According to r2SCAN, Hf₃Ag in P4/mmm has a ρλ figure of merit for c-axis transport of 25.22 10⁻¹⁶ Ω m². According to r2SCAN, NbPdGe in P-6m2 has a ρλ figure of merit for c-axis transport of 9.564 10⁻¹⁶ Ω m². At the r2SCAN level, HfPdGa in P-6m2 shows a ρλ figure of merit for c-axis transport of 5.245 10⁻¹⁶ Ω m².